With r2SCAN, we obtain for europium thioaluminate (Cccm, no. 66) (at 300 K) a third- to second-order force ratio F3/F2 in percent at classical thermal displacements of 16, a 4ph percentage of the scattering rate of heat-carrying modes of 8 and a tunnelling contribution as a percentage of thermal conductivity of 3. With r2SCAN, we obtain for SrZrTeO6 (P312, no. 149) (at 600 K) a third- to second-order force ratio F3/F2 in percent at classical thermal displacements of 20, a 4ph percentage of the scattering rate of heat-carrying modes of 11 and a tunnelling contribution as a percentage of thermal conductivity of 11. Calculations on Ga(SO4)F (C2/c) (at 600 K) with r2SCAN yield a third- to second-order force ratio F3/F2 in percent at classical thermal displacements of 18, a 4ph percentage of the scattering rate of heat-carrying modes of 34 and a tunnelling contribution as a percentage of thermal conductivity of 25. With r2SCAN, we obtain for TmTaO4 (P2/c) (at 600 K) a third- to second-order force ratio F3/F2 in percent at classical thermal displacements of 19, a 4ph percentage of the scattering rate of heat-carrying modes of 10 and a tunnelling contribution as a percentage of thermal conductivity of 16. With r2SCAN, we obtain for wurtsalt ZnZrN2 (at 300 K) a third- to second-order force ratio F3/F2 in percent at classical thermal displacements of 15, a 4ph percentage of the scattering rate of heat-carrying modes of 9 and a tunnelling contribution as a percentage of thermal conductivity of 3. Calculations on chalcopyrite zinc silicon arsenide (at 600 K) with r2SCAN yield a third- to second-order force ratio F3/F2 in percent at classical thermal displacements of 23, a 4ph percentage of the scattering rate of heat-carrying modes of 17 and a tunnelling contribution as a percentage of thermal conductivity of 2. Calculations on Y3CuSiSe7 (P63, no. 173) (at 300 K) with r2SCAN yield a third- to second-order force ratio F3/F2 in percent at classical thermal displacements of 17, a 4ph percentage of the scattering rate of heat-carrying modes of 8 and a tunnelling contribution as a percentage of thermal conductivity of 18. Calculations on Ba2Mg3H10 (C2/m, no. 12) (at 600 K) with r2SCAN yield a third- to second-order force ratio F3/F2 in percent at classical thermal displacements of 29, a 4ph percentage of the scattering rate of heat-carrying modes of 13 and a tunnelling contribution as a percentage of thermal conductivity of 30.